compound & space group & system & method & remark & result \\
\hline
PdZrSi$_3$ & P2/m & - & r2SCAN+rVV10 & - & average DOS within approximately ±0.2 eV of the Fermi level 0.229 states/eV per atom \\
Rh$_2$Ru$_4$WTa & P4/mmm & - & DFT-LDA & - & average DOS within approximately ±0.2 eV of the Fermi level 0.827 states/eV per atom \\
InBa$_3$O & Pm$\bar{3}$m & under biaxial strain of +3% in the (001) plane & r2SCAN meta-GGA & - & average DOS within approximately ±0.2 eV of the Fermi level 0.885 states/eV per atom; Drude ħω_p (rms average over x, y and z) 2.873 eV; ω$_p$ (basal plane) 2.794 eV; Drude plasma energy ħω_p along the c axis 3.024 eV; orientation-averaged ρλ product 20.93 10⁻¹⁶ Ω m²; resistivity–mean free path product in the basal plane 22.34 10⁻¹⁶ Ω m² \\
CrAg$_2$Br$_6$ & R$\bar{3}$ & atomically thin sheet, 1 ML & rev-vdW-DF2 & - & average DOS within approximately ±0.2 eV of the Fermi level 0.942 states/eV per atom; spin polarization around the Fermi energy 36.47 %; largest local magnetic moment (spin contribution) 2.843 μB \\
alpha-tantalum hemicarbide & - & under biaxial strain of -1.5% in the (11$\bar{2}$0) plane & DFT (PBEsol) & - & average DOS within approximately ±0.2 eV of the Fermi level 0.244 states/eV per atom; strain energy per atom 11.67 meV atom⁻¹; mean in-plane stress (negative in compression) -8.854 GPa \\
AlCu & P6/mmm & - & r2SCAN+SOC & - & average DOS within approximately ±0.2 eV of the Fermi level 0.265 states/eV per atom \\
Ta3NbC2N2 & P-6m2 & (11-20) surface, 7.4 Å film & r2SCAN meta-GGA & - & average DOS within approximately ±0.2 eV of the Fermi level 0.554 states/eV per atom \\
PbNb$_5$ & Cmmm & - & TM & - & average DOS within approximately ±0.2 eV of the Fermi level 0.845 states/eV per atom \\
Ta$_2$Se$_3$ & P2$_1$/m & under biaxial strain of +2.4% in the (100) plane & r2SCAN meta-GGA & - & average DOS within approximately ±0.2 eV of the Fermi level 0.399 states/eV per atom; strain energy per atom 10.20 meV atom⁻¹; mean in-plane stress (negative in compression) 3.169 GPa \\
Fe$_5$ZrSc$_4$ & P4/mmm & at 6 GPa & r2SCAN+rVV10 & doubtful & average DOS within approximately ±0.2 eV of the Fermi level 1.105 states/eV per atom; spin polarization around the Fermi energy -53.98 %; largest local magnetic moment (spin contribution) 2.422 μB \\
ordered Ta$_{0.5}$Nb$_{1.5}$CN & P$\bar{6}$m2 & - & r2SCAN meta-GGA & - & average DOS within approximately ±0.2 eV of the Fermi level 0.392 states/eV per atom \\
LiAu$_9$ & Pmmm & - & optB88-vdW & - & average DOS within approximately ±0.2 eV of the Fermi level 0.276 states/eV per atom \\
Mo$_2$Nb$_3$ & I4/mmm & - & r2SCAN meta-GGA & - & average DOS within approximately ±0.2 eV of the Fermi level 0.761 states/eV per atom; Drude ħω_p (rms average over x, y and z) 7.438 eV; ω$_p$ (basal plane) 7.848 eV; Drude plasma energy ħω_p along the c axis 6.541 eV; orientation-averaged ρλ product 7.018 10⁻¹⁶ Ω m²; resistivity–mean free path product in the basal plane 6.329 10⁻¹⁶ Ω m² \\
BaZnBiSb & I4/mmm & - & SG4 & - & average DOS within approximately ±0.2 eV of the Fermi level 0.192 states/eV per atom \\
In$_2$ZnTi & P4/mmm & lattice parameters set to ScZnIn$_2$ values & r2SCAN meta-GGA & - & average DOS within approximately ±0.2 eV of the Fermi level 0.359 states/eV per atom \\
Rh$_2$MgSi & Fm$\bar{3}$m & (110) surface, 10.5 Å thick film & DFT-LDA & doubtful & average DOS within approximately ±0.2 eV of the Fermi level 0.371 states/eV per atom \\